DFT results

Pb2Cd2S3Se (space group R-3m); r2SCAN; unit-cell volume (hexagonal axes): 573.6 Å³; number of formula units Z: 3; volume per atom: 23.90 Å³